Computed values

| Formula | Space group | Functional | Remark | Result |
|---|---|---|---|---|
| ordered Sr0.5Ca0.5FeO2 | No. 139 | DFT-PBEsol | - | volume of the unit cell (16 atoms) 194.2 Å³ |
| Sc3B5N8 | P3m1 | r²SCAN+D3(BJ) | - | unit-cell volume 160.4 Å³; number of atoms in the cell 16 |
| WTi15Bi16O56 | No. 2 | DFT-r2SCAN | - | volume of the conventional unit cell 1132 Å³; number of formula units Z 1 |
| GaInAs2 | No. 156 | DFT-PBE | - | unit cell volume 106.6 Å³; number of formula units Z 1; volume per atom 26.65 Å³ |
| CsCl-type CoSi | Pm-3m | RPBE | - | cell volume 22.00 Å³; number of atoms in the cell 2 |
| Sn4SeS7 | No. 156 | PBE+D3(BJ) | - | cell volume 275.1 Å³; number of formula units Z 1 |
| Cs3B12H12Br | No. 166 | DFT-r2SCAN | - | cell volume (hexagonal axes, 84 atoms) 1130 Å³ |
| GaLaSe2 | No. 4 | MACE-MPA-0 (machine-learned potential) | - | cell volume 204.4 Å³; number of formula units Z 2 |
| GaAl4NAs4 | No. 82 | DFT-PBEsol | - | unit cell volume 390.0 Å³; number of formula units Z 2 |
| Dy5WB6O18 | No. 2 | DFT-r2SCAN | - | unit-cell volume 345.6 Å³; number of atoms in the cell 30; volume per atom 11.52 Å³ |
| rocksalt ScP | No. 225 | DFT (LDA) | - | volume of the unit cell (Z = 4) 140.7 Å³; volume per atom 17.58 Å³ |
| GaRu4Ge3 | No. 229 | r²SCAN+rVV10 | - | conventional cell volume (16 atoms) 214.7 Å³ |
| O2IF | No. 9 | r²SCAN+D3(BJ) | doubtful: two programs disagree under rev-vdW-DF2 | cell volume 244.8 Å³; number of formula units Z 4 |
| AlCl3 | C2/m | PBE+D3 | - | unit cell volume 368.0 Å³; number of atoms in the cell 16 |
| orthorhombic perovskite TiBaO3 | - | DFT-r2SCAN | - | cell volume V 130.2 Å³; number of formula units Z 2 |
| ZnO | P42/mnm | PBEsol+D3(BJ) | - | volume of the unit cell (8 atoms) 96.57 Å³ |